Computed values

Calculations on Ge3IrSr (I4mm, tetragonal) with PBEsol with the coupling to phonons yield an electronic heat capacity coefficient γel of 5.11 mJ/(mol K²).